{"formula": "rhombohedral Co3S2", "sg": "R32", "xc": "r2SCAN meta-GGA", "computed E_g [eV]": 0.00}
{"formula": "trigonal CaHgZnTe3", "sg": "P3m1", "xc": "DFT (PBEsol)", "remark": "doubtful: the cell is unstable against strain in DFT", "elastic stiffness constant C11 [GPa]": 44.89, "elastic stiffness constant C12 [GPa]": 30.44, "elastic stiffness constant C13 [GPa]": 26.23, "elastic stiffness constant C33 [GPa]": 73.90, "elastic stiffness constant C44 [GPa]": -26.97}
{"formula": "trigonal HfSiC2", "sg": "P3m1", "case": "+2% uniaxial strain along [1-100]", "xc": "DFT (PBE)", "volume per atom [Å3/atom]": 13.3}
{"formula": "Ga2AlAs3", "sg": "I-4m2", "xc": "GFN1-xTB (tight binding)", "minimum optical phonon frequency ω_min at the Γ point (imaginary modes negative) [cm-1]": 58.20}